Within r2SCAN, La on Al's site next to interstitial Cu in alpha-Al2O3 in R-3c (remark: La_Al–Cu_i(+2) is lower with its parts further apart) is found to have a complex binding energy (energy cost of separating the pair) for La_Al⁰ + Cu_i²⁺ -> (La_Al–Cu_i)²⁺ of 0.26 eV.
Within r2SCAN, the Sc_Si-V_Si associate in 4H-SiC in P63mc (remark: Sc_Si–v_Si(-2) can rearrange into a lower defect; Sc_Si–v_Si can rearrange into a lower defect; v_Si can rearrange into a lower defect) is found to have a complex binding energy (energy cost of separating the pair) for Sc_Si⁻ + V_Si⁻ -> (Sc_Si–V_Si)²⁻ of -0.46 eV.
Within HSE06, the F_O-Sr_Zr associate in m-ZrO2 is found to have a complex binding energy (energy cost of separating the pair) for Fermi level in the middle of the gap of 0.86 eV and a complex binding energy (energy cost of separating the pair) for Fermi level at the conduction band minimum of 0.73 eV.
W on Hf's site next to Zr on Hf's site in monoclinic HfO2 in P21/c was studied in HSE06, where its complex binding energy (energy cost of separating the pair) for Fermi level at the host's own trapped hole's level equals 0.02 eV, its complex binding energy (energy cost of separating the pair) for Fermi level in the middle of the gap equals 0.01 eV and its complex binding energy (energy cost of separating the pair) for neutral defects equals 0.01 eV.
Within HSE06, the Mg_B-V_B associate in h-BN in P63/mmc (remark: Mg_B–v_B(0) can rearrange into a lower defect; Mg_B–v_B(0) has rearranged away from the named sites; Mg_B–v_B can rearrange into a lower defect; v_B can rearrange into a lower defect) is found to have a complex binding energy (energy cost of separating the pair) for Mg_B⁰ + V_B⁰ -> (Mg_B–V_B)⁰ of 3.37 eV.
Within r2SCAN, the Ta_Hf-H_i associate in ordered Hf0.5Zr0.5O2 in Pc (ordered alloy structure) is found to have a complex binding energy (energy cost of separating the pair) for Ta_Hf⁺ + H_i⁺ -> (Ta_Hf–H_i)²⁺ of -0.13 eV, a complex binding energy (energy cost of separating the pair) for Ta_Hf⁺ + H_i⁻ -> (Ta_Hf–H_i)⁰ of 0.33 eV, a complex binding energy (energy cost of separating the pair) for Ta_Hf⁰ + H_i⁻ -> (Ta_Hf–H_i)⁻ of 0.26 eV and a complex binding energy (energy cost of separating the pair) for Ta_Hf⁻ + H_i⁻ -> (Ta_Hf–H_i)²⁻ of 0.39 eV.
The B_Si-C_Si associate in low quartz (SiO2) was studied in HSE06 (remark: the host may rearrange around B_Si–C_Si(+1)), where its complex binding energy (energy cost of separating the pair) for Fermi level at the valence band maximum equals 0.67 eV.
The Al_Ga-Hf_Ga associate in monoclinic Ga2O3 was studied in HSE06, where its complex binding energy (energy cost of separating the pair) for Fermi level at the host's own trapped hole's level equals 0.03 eV, its complex binding energy (energy cost of separating the pair) for Fermi level in the middle of the gap equals 0.03 eV, its complex binding energy (energy cost of separating the pair) for Fermi level at the conduction band minimum equals 0.03 eV and its complex binding energy (energy cost of separating the pair) for neutral defects equals 0.03 eV.
Within r2SCAN, Mg on Ga's site next to interstitial F in wurtzite GaN in P63mc (remark: Mg_Ga–F_i can rearrange into a lower defect; F_i can rearrange into a lower defect) is found to have a complex binding energy (energy cost of separating the pair) for Mg_Ga⁻ + F_i⁺ -> (Mg_Ga–F_i)⁰ of 1.21 eV, a complex binding energy (energy cost of separating the pair) for Mg_Ga⁻ + F_i⁰ -> (Mg_Ga–F_i)⁻ of 0.74 eV and a complex binding energy (energy cost of separating the pair) for Mg_Ga⁻ + F_i⁻ -> (Mg_Ga–F_i)²⁻ of 0.03 eV.
Within r2SCAN, the P_Si-Ti_Si associate in beta-Si3N4 (remark: some electrons of P_Si–Ti_Si(-4) may be the host's own; P_Si–Ti_Si(-4) may not be converged; some electrons of P_Si(-3) may be the host's own) is found to have a complex binding energy (energy cost of separating the pair) for P_Si³⁻ + Ti_Si⁻ -> (P_Si–Ti_Si)⁴⁻ of -0.76 eV.